Calculated properties

According to RPA@r²SCAN, gold monosulfide (No. 12) has an energy relative to the P21/c structure of -25.24 meV/atom.